First-principles data

DFT (r2SCAN) run on tetragonal ZrRh4In3 (space group I4/mmm) finished: In 5p orbital occupancy per atom = 2.1, mean energy of the filled indium 5p states measured from the Fermi level = -3.79 eV